- ZnScInS3 (space group Cmcm): HSE06 high-frequency dielectric constant 7.03, index of refraction (n) 2.65, n_max − n_min 0.040, reflectance in the transparent region below the gap 0.205, electronic polarizability α_e 21.3 Å³ per formula unit
- rhombohedral Ga3O3(PO4) (space group R3m): HSE06 high-frequency dielectric constant 3.09, index of refraction (n) 1.76, n_max − n_min 0.013, reflectance in the transparent region below the gap 0.076, electronic polarizability α_e 11.9 Å³ per formula unit
- rhombohedral Ag2Nb4O11 (space group R-3c): r²SCAN (remark: has imaginary modes) high-frequency dielectric constant 6.51, index of refraction (n) 2.55, n_max − n_min 0.142, reflectance in the transparent region below the gap 0.191, electronic polarizability α_e 31.9 Å³ per formula unit, maximum polar LO phonon wavenumber 861 cm-1
- Ga3SiCN3 (space group Pm): r²SCAN high-frequency dielectric constant 5.62, lowest optical phonon frequency ω_opt(Γ) 148 cm-1, highest zone-centre vibrational frequency including the LO shift 894 cm-1, average polar-mode frequency ⟨ω⟩ 542 cm-1
- triclinic FeSn2F6 (space group P-1): HSE06 high-frequency dielectric constant 3.08, index of refraction (n) 1.76, n_max − n_min 0.113, reflectance in the transparent region below the gap 0.075, electronic polarizability α_e 12.8 Å³ per formula unit
- trigonal thallium pyrovanadate (Tl4V2O7) (space group P-3m1): HSE06 high-frequency dielectric constant 4.77, index of refraction (n) 2.18, n_max − n_min 0.150, reflectance in the transparent region below the gap 0.138, electronic polarizability α_e 31.6 Å³ per formula unit
- Ce2Zr2O7 (space group Fd-3m): HSE06 high-frequency dielectric constant 4.22, index of refraction (n) 2.06, n_max − n_min 0.000, reflectance in the transparent region below the gap 0.119, electronic polarizability α_e 19.2 Å³ per formula unit
- monoclinic Ba2(H2PO3)2(C2O4) (space group C2/c): r²SCAN and r²SCAN+rVV10 high-frequency dielectric constant 2.71, ε_ion 3.52, index of refraction (n) 1.65, n_max − n_min 0.101, reflectance in the transparent region below the gap 0.060, electronic polarizability α_e 21.2 Å³ per formula unit
- monoclinic AgFeF5 (space group C2/c): r²SCAN+U and HSE06 high-frequency dielectric constant 2.95, ε_ion 4.38, index of refraction (n) 1.72, n_max − n_min 0.342, reflectance in the transparent region below the gap 0.070, electronic polarizability α_e 9.32 Å³ per formula unit
- rhombohedral yttrium(III) selenate (Y2(SeO4)3) (space group R-3c): r²SCAN (remark: has imaginary modes) high-frequency dielectric constant 2.44, index of refraction (n) 1.56, n_max − n_min 0.014, reflectance in the transparent region below the gap 0.048, electronic polarizability α_e 25.5 Å³ per formula unit, maximum polar LO phonon wavenumber 1003 cm-1
- trigonal molybdenum sulfoselenide (MoSeS) (space group P-3m1): HSE06 high-frequency dielectric constant 12.0, index of refraction (n) 3.46, n_max − n_min 1.446, reflectance in the transparent region below the gap 0.304, electronic polarizability α_e 10.9 Å³ per formula unit
- orthorhombic Y3GeO7 (space group C222_1): r²SCAN and HSE06 high-frequency dielectric constant 4.59, ε_ion 13.3, index of refraction (n) 2.14, n_max − n_min 0.507, reflectance in the transparent region below the gap 0.132, electronic polarizability α_e 18.0 Å³ per formula unit